compound	space group	theory	remark	result	expt.
triclinic C6H20BGaO	#2	r2SCAN+rVV10	-	energy above the convex hull 168 meV atom⁻¹; atomisation energy per atom 3.83 eV/atom; crystallographic density D_x 1.29 g/cm³	-
monoclinic K2CeBiSe4	#10	r2SCAN+rVV10	-	energy above the convex hull 1 meV atom⁻¹; atomisation energy per atom 3.92 eV/atom; crystallographic density D_x 5.05 g/cm³	-
orthorhombic Ba5As2O2	#46	r2SCAN+rVV10	-	energy above the convex hull 21 meV atom⁻¹; atomisation energy per atom 4.56 eV/atom; crystallographic density D_x 5.05 g/cm³	-
K2AsBr5	I4mm	r2SCAN+rVV10	-	energy above the convex hull 35 meV atom⁻¹; atomisation energy per atom 2.75 eV/atom; crystallographic density D_x 3.43 g/cm³	-
orthorhombic TlZnVF6	#74	r2SCAN+U	-	energy above the convex hull 14 meV atom⁻¹; crystallographic density D_x 5.19 g/cm³; formation enthalpy with spin-orbit coupling -2.717 eV/atom	-
LiTlZn2O4	I-42m	r²SCAN	-	energy above the convex hull 27 meV atom⁻¹; atomisation energy per atom 3.68 eV/atom; crystallographic density D_x 6.66 g/cm³; formation enthalpy with spin-orbit coupling -1.424 eV/atom	-
monoclinic NiCr2Se4	#12	r²SCAN	-	energy above the convex hull 4 meV atom⁻¹; atomisation energy per atom 3.80 eV/atom; crystallographic density D_x 6.04 g/cm³	-
triclinic CaMn2(P2O7)2	#1	r2SCAN+U	-	energy above the convex hull 42 meV atom⁻¹; crystallographic density D_x 2.75 g/cm³	-
triclinic C28H26Mn2N4O10	#2	r2SCAN+rVV10	-	energy above the convex hull 168 meV atom⁻¹; atomisation energy per atom 5.13 eV/atom; crystallographic density D_x 1.74 g/cm³	-
monoclinic C20H8N2S4	#4	r2SCAN+rVV10	-	energy above the convex hull 231 meV atom⁻¹; atomisation energy per atom 5.63 eV/atom; crystallographic density D_x 1.69 g/cm³	-
AgMo2SbO8	I-4	r²SCAN	-	energy above the convex hull 71 meV atom⁻¹; atomisation energy per atom 4.97 eV/atom; crystallographic density D_x 5.88 g/cm³; formation enthalpy with spin-orbit coupling -1.678 eV/atom	-
(ClF2)(BF4)	P21/c	r2SCAN+rVV10	-	energy above the convex hull 0.0 meV atom⁻¹; atomisation energy per atom 3.53 eV/atom; crystallographic density D_x 2.58 g/cm³	-
monoclinic MgMnScS4	#15	r²SCAN	-	energy above the convex hull 48 meV atom⁻¹; atomisation energy per atom 4.52 eV/atom; crystallographic density D_x 2.90 g/cm³	-
rhombohedral Tl2HgNpBr6	#146	r2SCAN+rVV10	-	energy above the convex hull 141 meV atom⁻¹; atomisation energy per atom 3.07 eV/atom; crystallographic density D_x 5.56 g/cm³; formation enthalpy with spin-orbit coupling -1.098 eV/atom	-
cubic Ba2NdPaO6	#225	r²SCAN	4f levels left out	energy above the convex hull 28 meV atom⁻¹; crystallographic density D_x 6.85 g/cm³	-
monoclinic Ca3Ga2N4	#12	r²SCAN	-	energy above the convex hull 15 meV atom⁻¹; atomisation energy per atom 4.37 eV/atom; crystallographic density D_x 4.04 g/cm³	Ca3Ga2N4 (α, C2/c): density = 4.211 g/cm³ (monoclinic, X-ray density)